Simulation summary

[DFT-r2SCAN] zinc-blende cuprous iodide: cell volume (8 atoms) = 218.6 Å³
[DFT-r2SCAN] Pd₂CdAl intermetallic [Fm3̄m, No. 225]: cell volume (16 atoms) = 249.9 Å³, volume per atom = 15.62 Å³
[PET-OMat-S (machine-learned potential)] Mg₂AsI [R3m, No. 160]: cell volume (hexagonal axes) = 396.5 Å³, number of atoms in the cell = 12, volume per atom = 33.04 Å³
[DFT-r2SCAN] cesium hexafluorostannate (Cs₂SnF₆) [Fm3̄m, No. 225]: conventional cell volume (Z = 4) = 770.8 Å³